Simulation summary

compound, symmetry, method, convex hull distance ΔE_hull [meV atom⁻¹], density of states at the Fermi level [per eV per atom], bare electronic specific heat coefficient γ [mJ/(mol K²)], ρ [g cm⁻³]
NdCdGa, "P6̄2m, No. 189", r2SCAN, 0.0, 0.13, 0.90, 7.65